Calculated properties

BaCaPtGa in Amm2
functional: r2SCAN meta-GGA
energy above hull (E_hull): 86 meV per atom
cohesive energy E_c: 3.88 eV per atom
N(E_F): 0.57 per eV per atom
band value of the electronic specific heat coefficient: 5.36 mJ/(mol K²)
mass per unit volume: 6.09 g cm⁻³
E_form (SOC): -0.702 eV per atom

La2Pt4ZnGa3 in P-4m2
functional: r2SCAN meta-GGA
energy above hull (E_hull): 3 meV per atom
cohesive energy E_c: 5.08 eV per atom
N(E_F): 0.76 per eV per atom
band value of the electronic specific heat coefficient: 17.8 mJ/(mol K²)
mass per unit volume: 11.41 g cm⁻³
E_form (SOC): -1.011 eV per atom